Computed values

Hg3 O12 Pb1 Ti4 in Im-3 by DD-RSH-CAM with spin-orbit coupling → calculated excess of the least direct gap over the band gap by DD-RSH-CAM 0.00 eV